Simulation summary

compound; symmetry; functional; magnetic moment [μB/formula unit]
trigonal Ba1 Bi2 Mg2; #164; HSEsol; 0.00